Au3 Cu2 Zn1 (Cmmm) was studied in r2SCAN, where its 3d-projected electron count per Cu site in the occupied bands equals 9.8, its copper 3d band centre (filled states only, Fermi level at zero) equals -2.57 eV, its 5d-projected electron count per Au site in the occupied bands equals 9.8, its gold 5d band centre (filled states only, Fermi level at zero) equals -4.93 eV, its 3d-projected electron count per Zn site in the occupied bands equals 10 and its zinc 3d band centre (filled states only, Fermi level at zero) equals -7.84 eV.
C10H18CdO9 (C2/c) was studied in r2SCAN+rVV10, where its 4d-projected electron count per Cd site in the occupied bands equals 10, its Cd 4d-band center vs. VBM (occupied states) equals -5.93 eV, its 1s-projected electron count per H site in the occupied bands equals 0.5, its H 1s-band center vs. VBM (occupied states) equals -5.88 eV, its 2p-projected electron count per C site in the occupied bands equals 2.7 and its C 2p-band center vs. VBM (occupied states) equals -4.47 eV.
Al1 Cl1 S4 Sb2 (C2/m) was studied in r2SCAN+rVV10, where its 3p-projected electron count per Cl site in the occupied bands equals 5.5 and its Cl 3p-band center vs. VBM (occupied states) equals -3.29 eV.
Within r2SCAN+U, Mg2 O6 V1 W1 (P2_1/c) is found to have a 3d-projected electron count per V site in the occupied bands of 3.1, a V 3d-band center vs. VBM (occupied states) of -2.46 eV, a 5d-projected electron count per W site in the occupied bands of 3.3, a W 5d-band center vs. VBM (occupied states) of -5.48 eV, a 2p-projected electron count per O site in the occupied bands of 5.1 and an O 2p-band center vs. VBM (occupied states) of -4.58 eV.
Ag4 Al1 Sn3 Sr2 (P-4m2) was studied in r2SCAN, where its 5p-projected electron count per Sn site in the occupied bands equals 3.4 and its tin 5p band centre (filled states only, Fermi level at zero) equals -2.35 eV.
Ag1 Co2 F8 Ga1 (C2/m) was studied in r2SCAN+U, where its 4p-projected electron count per Ga site in the occupied bands equals 0.5, its Ga 4p-band center vs. VBM (occupied states) equals -6.80 eV, its 2p-projected electron count per F site in the occupied bands equals 5.7 and its F 2p-band center vs. VBM (occupied states) equals -5.29 eV.
Within r2SCAN, La3Rh2Si4 (C2/m) is found to have a 5d-projected electron count per La site in the occupied bands of 2.1, a lanthanum 5d band centre (filled states only, Fermi level at zero) of -2.40 eV, a 4f-projected electron count per La site in the occupied bands of 0.2, a lanthanum 4f band centre (filled states only, Fermi level at zero) of -1.72 eV, a 4d-projected electron count per Rh site in the occupied bands of 8.4 and a rhodium 4d band centre (filled states only, Fermi level at zero) of -2.64 eV.
B2 Fe5 V1 Zr2 (P4/mbm) was studied in r2SCAN, where its 4d-projected electron count per Zr site in the occupied bands equals 3.2, its zirconium 4d band centre (filled states only, Fermi level at zero) equals -2.57 eV, its 3d-projected electron count per V site in the occupied bands equals 3.8, its vanadium 3d band centre (filled states only, Fermi level at zero) equals -2.07 eV, its 3d-projected electron count per Fe site in the occupied bands equals 6.8 and its iron 3d band centre (filled states only, Fermi level at zero) equals -2.19 eV.
Within r2SCAN, La10Sn3P3 (P-62m) is found to have a 5d-projected electron count per La site in the occupied bands of 2.1, a lanthanum 5d band centre (filled states only, Fermi level at zero) of -1.68 eV, a 4f-projected electron count per La site in the occupied bands of 0.1, a lanthanum 4f band centre (filled states only, Fermi level at zero) of -1.43 eV, a 5s-projected electron count per Sn site in the occupied bands of 1.3 and a tin 5s band centre (filled states only, Fermi level at zero) of -7.12 eV.
Within r2SCAN, Bi8 O21 Ti4 (C2) is found to have a 2p-projected electron count per O site in the occupied bands of 4.9 and an O 2p-band center vs. VBM (occupied states) of -2.47 eV.
Bi2 Cr1 Mg1 O6 (P-1) was studied in r2SCAN+U, where its 2p-projected electron count per O site in the occupied bands equals 5.0 and its oxygen 2p band centre (filled states only, Fermi level at zero) equals -3.38 eV.
Within r2SCAN+rVV10, Br6 Li4 Mg1 (Cc) is found to have a 4p-projected electron count per Br site in the occupied bands of 5.7 and a Br 4p-band center vs. VBM (occupied states) of -1.16 eV.
Ag4 Au1 Ca5 (P4/mmm) was studied in r2SCAN, where its 4d-projected electron count per Ag site in the occupied bands equals 9.9, its silver 4d band centre (filled states only, Fermi level at zero) equals -5.05 eV, its 5d-projected electron count per Au site in the occupied bands equals 9.8 and its gold 5d band centre (filled states only, Fermi level at zero) equals -4.74 eV.
As4 Zr7 (C2/m) was studied in r2SCAN, where its 4d-projected electron count per Zr site in the occupied bands equals 3.2, its zirconium 4d band centre (filled states only, Fermi level at zero) equals -1.92 eV, its 4s-projected electron count per As site in the occupied bands equals 1.5, its arsenic 4s band centre (filled states only, Fermi level at zero) equals -11.68 eV, its 4p-projected electron count per As site in the occupied bands equals 3.7 and its arsenic 4p band centre (filled states only, Fermi level at zero) equals -3.83 eV.
Au4 Bi5 Mg1 (C2/m) was studied in r2SCAN+rVV10, where its 5d-projected electron count per Au site in the occupied bands equals 9.7, its gold 5d band centre (filled states only, Fermi level at zero) equals -4.92 eV, its 6s-projected electron count per Bi site in the occupied bands equals 1.9, its bismuth 6s band centre (filled states only, Fermi level at zero) equals -11.02 eV, its 6p-projected electron count per Bi site in the occupied bands equals 3.3 and its bismuth 6p band centre (filled states only, Fermi level at zero) equals -3.02 eV.
Within r2SCAN+U, Ni1 O24 P6 W3 (P1) is found to have a 2p-projected electron count per O site in the occupied bands of 5.0 and an O 2p-band center vs. VBM (occupied states) of -4.75 eV.
Within r2SCAN+rVV10, Cr1 P1 S3 Te1 (C2/m) is found to have a 3d-projected electron count per Cr site in the occupied bands of 4.8, a Cr 3d-band center vs. VBM (occupied states) of -2.10 eV, a 3p-projected electron count per P site in the occupied bands of 2.9, a 5s-projected electron count per Te site in the occupied bands of 1.8, a Te 5s-band center vs. VBM (occupied states) of -10.85 eV and a 5p-projected electron count per Te site in the occupied bands of 4.2.
Within r2SCAN, TbTi2Ga4 (I4/mmm) is found to have a 4p-projected electron count per Ga site in the occupied bands of 2.3 and a gallium 4p band centre (filled states only, Fermi level at zero) of -3.03 eV.
Within r2SCAN, F6 In1 Ta1 (P1) is found to have a 2p-projected electron count per F site in the occupied bands of 5.5 and a F 2p-band center vs. VBM (occupied states) of -4.14 eV.
Al2 Ca3 Pd4 (C2/m) was studied in r2SCAN, where its 4d-projected electron count per Pd site in the occupied bands equals 9.5, its palladium 4d band centre (filled states only, Fermi level at zero) equals -3.29 eV, its 3p-projected electron count per Al site in the occupied bands equals 2.4 and its aluminum 3p band centre (filled states only, Fermi level at zero) equals -2.66 eV.
Ga1 Ge2 La8 (C2/m) was studied in r2SCAN, where its 5d-projected electron count per La site in the occupied bands equals 2.3, its lanthanum 5d band centre (filled states only, Fermi level at zero) equals -1.35 eV, its 4f-projected electron count per La site in the occupied bands equals 0.1, its lanthanum 4f band centre (filled states only, Fermi level at zero) equals -0.97 eV, its 4s-projected electron count per Ga site in the occupied bands equals 1.2 and its gallium 4s band centre (filled states only, Fermi level at zero) equals -5.91 eV.
Within r2SCAN+U+rVV10, Cl8 Cu3 Ni1 (C2/m) is found to have a 3d-projected electron count per Cu site in the occupied bands of 9.3, a Cu 3d-band center vs. VBM (occupied states) of -3.69 eV, a 3d-projected electron count per Ni site in the occupied bands of 8.3, a Ni 3d-band center vs. VBM (occupied states) of -3.34 eV, a 3p-projected electron count per Cl site in the occupied bands of 5.5 and a Cl 3p-band center vs. VBM (occupied states) of -2.53 eV.
C4H4ON2S (P-1) was studied in r2SCAN+rVV10, where its 2p-projected electron count per N site in the occupied bands equals 3.5, its N 2p-band center vs. VBM (occupied states) equals -6.42 eV, its 3p-projected electron count per S site in the occupied bands equals 4.4 and its S 3p-band center vs. VBM (occupied states) equals -1.24 eV.
Bi2 Cu1 Sc1 Se5 (Cmc2_1) was studied in r2SCAN+rVV10, where its 6s-projected electron count per Bi site in the occupied bands equals 1.9, its Bi 6s-band center vs. VBM (occupied states) equals -10.95 eV, its 6p-projected electron count per Bi site in the occupied bands equals 2.3, its 3d-projected electron count per Cu site in the occupied bands equals 9.7, its Cu 3d-band center vs. VBM (occupied states) equals -2.09 eV and its 3d-projected electron count per Sc site in the occupied bands equals 1.7.
Al3 C3 Hf2 Ta4 (C2/c) was studied in r2SCAN, where its 2p-projected electron count per C site in the occupied bands equals 3.2 and its carbon 2p band centre (filled states only, Fermi level at zero) equals -4.70 eV.
Within r2SCAN+rVV10, H2 K1 N1 O3 Se1 (P2_1/c) is found to have a 4p-projected electron count per Se site in the occupied bands of 1.5, a Se 4p-band center vs. VBM (occupied states) of -5.05 eV, a 2p-projected electron count per O site in the occupied bands of 4.9 and an O 2p-band center vs. VBM (occupied states) of -1.75 eV.
Within r2SCAN, As2 Ir1 La1 Pd1 (P4/nmm) is found to have a 5d-projected electron count per La site in the occupied bands of 2.1, a lanthanum 5d band centre (filled states only, Fermi level at zero) of -2.80 eV, a 4f-projected electron count per La site in the occupied bands of 0.2, a lanthanum 4f band centre (filled states only, Fermi level at zero) of -1.89 eV, a 5d-projected electron count per Ir site in the occupied bands of 7.9 and an iridium 5d band centre (filled states only, Fermi level at zero) of -3.33 eV.
Within r2SCAN, BaCu2In5 (Immm) is found to have a 5p-projected electron count per Ba site in the occupied bands of 6.0, a barium 5p band centre (filled states only, Fermi level at zero) of -13.96 eV, a 3d-projected electron count per Cu site in the occupied bands of 9.7, a copper 3d band centre (filled states only, Fermi level at zero) of -3.38 eV, a 5s-projected electron count per In site in the occupied bands of 1.2 and an indium 5s band centre (filled states only, Fermi level at zero) of -5.52 eV.
Within r2SCAN+U, F6 K2 Rb1 V1 (P2_1/c) is found to have a 2p-projected electron count per F site in the occupied bands of 5.7 and a F 2p-band center vs. VBM (occupied states) of -4.47 eV.
Within r2SCAN+rVV10, As1 La4 Pt1 Te2 (P2/m) is found to have a 5d-projected electron count per La site in the occupied bands of 2.1, a 4f-projected electron count per La site in the occupied bands of 0.2, a lanthanum 4f band centre (filled states only, Fermi level at zero) of -2.40 eV, a 5d-projected electron count per Pt site in the occupied bands of 8.9, a platinum 5d band centre (filled states only, Fermi level at zero) of -3.54 eV and a 4s-projected electron count per As site in the occupied bands of 1.5.
As2 Au3 Rb3 (R-3m) was studied in r2SCAN+rVV10, where its 4p-projected electron count per Rb site in the occupied bands equals 6.0, its Rb 4p-band center vs. VBM (occupied states) equals -11.79 eV, its 5d-projected electron count per Au site in the occupied bands equals 9.7, its Au 5d-band center vs. VBM (occupied states) equals -3.55 eV, its 4s-projected electron count per As site in the occupied bands equals 1.7 and its As 4s-band center vs. VBM (occupied states) equals -10.06 eV.
SrPdIn (Pbcm) was studied in r2SCAN, where its 4d-projected electron count per Pd site in the occupied bands equals 9.5, its palladium 4d band centre (filled states only, Fermi level at zero) equals -2.99 eV, its 5s-projected electron count per In site in the occupied bands equals 1.3, its indium 5s band centre (filled states only, Fermi level at zero) equals -5.63 eV, its 5p-projected electron count per In site in the occupied bands equals 2.5 and its indium 5p band centre (filled states only, Fermi level at zero) equals -2.32 eV.